Simulation summary

r2SCAN with HSE06 band edges run on titanite-type CaGe2O5 (C2/c), Ge vacancy, site 4e at 0 0.69 0.25 finished: free-to-bound emission linewidth at 300 K (electron capture in charge state +1) = 0.75 eV
r2SCAN+rVV10 with HSE06 band edges run on CdZn3Se4 (P-4m2, no. 115), Zn self-interstitial (remark: further charges may be stable) finished: photoluminescence linewidth at 300 K for recombination of a valence-band hole with the defect in charge state 0 = 0.37 eV
r2SCAN with HSE06 band edges run on Ba4Hf3O10 (I4/mmm, no. 139), missing Ba atom, site 4e at 0 0 0.3 (remark: further charges may be stable) finished: free-to-bound emission linewidth at 300 K (electron capture in charge state -1) = 0.67 eV
r2SCAN+rVV10 with HSE06 band edges run on laurionite-type Ba(OH)I, K at the Ba position (remark: further charges may be stable) finished: free-to-bound emission linewidth at 300 K (electron capture in charge state 0) = 0.73 eV
r2SCAN with HSE06 band edges run on B2CS (I-42d), S vacancy (remark: further charges may be stable) finished: free-to-bound emission linewidth at 300 K (electron capture in charge state +1) = 0.32 eV
r2SCAN with HSE06 band edges run on scheelite-type BaMoO4 (I41/a, no. 88), Cl at the O position finished: photoluminescence linewidth at 300 K for recombination of a valence-band hole with the defect in charge state 0 = 0.64 eV
r2SCAN with HSE06 band edges run on BaSbO(BO3) (Pnma, no. 62), N at the O position, site 8d at 0.21 0.51 0.39 finished: free-to-bound emission linewidth at 300 K (electron capture in charge state 0) = 0.70 eV
r2SCAN with HSE06 band edges run on olivine-type Mg2SiS4, missing Si atom (remark: further charges may be stable) finished: free-to-bound emission linewidth at 300 K (electron capture in charge state +1) = 0.54 eV
r2SCAN with HSE06 band edges run on β-Ga2Se3 (Cc, no. 9), missing Se atom, site 4a at 0.13 0.41 0.36 finished: photoluminescence linewidth at 300 K for recombination of a valence-band hole with the defect in charge state -1 = 0.38 eV
r2SCAN+rVV10 with HSE06 band edges run on CdZnTe2 (Cm, no. 8), Cd self-interstitial finished: photoluminescence linewidth at 300 K for recombination of a valence-band hole with the defect in charge state +1 = 0.29 eV
r2SCAN with HSE06 band edges run on Sr3B2S6 (C2/c, no. 15), missing Sr atom, site 4e at 0 0.02 0.25 finished: free-to-bound emission linewidth at 300 K (electron capture in charge state -1) = 0.51 eV
r2SCAN with HSE06 band edges run on rutile GeO2, missing Ge atom (remark: further charges may be stable) finished: free-to-bound emission linewidth at 300 K (electron capture in charge state -1) = 0.45 eV
r2SCAN+rVV10 with HSE06 band edges run on Sn(IO3)4 (P-1, no. 2), Ga at the Sn position finished: free-to-bound emission linewidth at 300 K (electron capture in charge state 0) = 0.69 eV
r2SCAN with HSE06 band edges run on NaCaSiO3(OH) (P21, no. 4), missing Ca atom finished: free-to-bound emission linewidth at 300 K (electron capture in charge state -1) = 0.83 eV
r2SCAN+rVV10 with HSE06 band edges run on O1-NiO2 (P-3m1, no. 164), Cl at the O position finished: photoluminescence linewidth at 300 K for recombination of a valence-band hole with the defect in charge state 0 = 0.33 eV
r2SCAN with HSE06 band edges run on Bi6ZnO7(PO4)2 (C2, no. 5), missing O atom, site 4c at 0.03 0.23 0.16 (remark: further charges may be stable) finished: photoluminescence linewidth at 300 K for recombination of a valence-band hole with the defect in charge state 0 = 0.61 eV
r2SCAN with HSE06 band edges run on wurtzite ZnS (P63mc, no. 186), Zn antisite on the S site finished: photoluminescence linewidth at 300 K for recombination of a valence-band hole with the defect in charge state +1 = 0.41 eV
r2SCAN+rVV10 with HSE06 band edges run on CsSmSiS4 (P212121, no. 19), Cs antisite on the Sm site finished: free-to-bound emission linewidth at 300 K (electron capture in charge state -1) = 0.51 eV
r2SCAN with HSE06 band edges run on ringwoodite (Mg2SiO4), O self-interstitial (remark: further charges may be stable) finished: photoluminescence linewidth at 300 K for recombination of a valence-band hole with the defect in charge state -2 = 0.78 eV
r2SCAN with HSE06 band edges run on LaYZn2As2O2 (P4mm, no. 99), missing As atom, site 1a at 0 0 0.46 finished: photoluminescence linewidth at 300 K for recombination of a valence-band hole with the defect in charge state 0 = 0.30 eV
HSE06 run on 3C-SiC (F-43m), V on Si's site (remark: further charges may be stable) finished: photoluminescence linewidth at 300 K for recombination of a valence-band hole with the defect in charge state 0 = 0.43 eV
r2SCAN with HSE06 band edges run on Lu3Ga5O12 (Ia-3d), Lu vacancy finished: free-to-bound emission linewidth at 300 K (electron capture in charge state -2) = 0.68 eV
r2SCAN with HSE06 band edges run on Al2MoO6 (P42/mnm, no. 136), H interstitial (remark: further charges may be stable) finished: photoluminescence linewidth at 300 K for recombination of a valence-band hole with the defect in charge state 0 = 0.64 eV
r2SCAN with HSE06 band edges run on Li6Ho(BO3)3 (P21/c, no. 14), missing Li atom, site 4e at 0.43 0.0 0.32 (remark: further charges may be stable) finished: free-to-bound emission linewidth at 300 K (electron capture in charge state 0) = 0.94 eV
r2SCAN with HSE06 band edges run on dolomite-type BaTi(BO3)2, Be at the B position (remark: further charges may be stable; The perfect crystal gains by a distortion that a defect or a carrier set off in another calculation, so it is probably unstable at 0 K, and these numbers are for the undistorted form) finished: free-to-bound emission linewidth at 300 K (electron capture in charge state 0) = 0.77 eV
r2SCAN+rVV10 with HSE06 band edges run on C12H6Li2O4 (P21/c, no. 14), Cl at the O position, site 4e at 0.08 0.04 0.69 (remark: further charges may be stable) finished: photoluminescence linewidth at 300 K for recombination of a valence-band hole with the defect in charge state 0 = 0.53 eV
r2SCAN+rVV10 with HSE06 band edges run on Na3DyCl6 (P21/c, no. 14), missing Cl atom, site 4e at 0.25 0.69 0.42 finished: photoluminescence linewidth at 300 K for recombination of a valence-band hole with the defect in charge state 0 = 0.65 eV
r2SCAN with HSE06 band edges run on ZnO (F-43m, no. 216), N at the O position (remark: further charges may be stable) finished: photoluminescence linewidth at 300 K for recombination of a valence-band hole with the defect in charge state -1 = 0.37 eV
r2SCAN+rVV10 with HSE06 band edges run on Y3Au3Bi4 (I-43d, no. 220), Bi self-interstitial (remark: further charges may be stable) finished: photoluminescence linewidth at 300 K for recombination of a valence-band hole with the defect in charge state +2 = 0.16 eV
r2SCAN with HSE06 band edges run on TmAcWO6 (P312, no. 149), H interstitial finished: photoluminescence linewidth at 300 K for recombination of a valence-band hole with the defect in charge state 0 = 0.70 eV
r2SCAN with HSE06 band edges run on Al4SnO7 (Pmn21, no. 31), Sb at the Sn position (remark: further charges may be stable) finished: photoluminescence linewidth at 300 K for recombination of a valence-band hole with the defect in charge state 0 = 0.79 eV
r2SCAN with HSE06 band edges run on BaHfN2 (P4/nmm), Al on Hf's site finished: free-to-bound emission linewidth at 300 K (electron capture in charge state 0) = 0.45 eV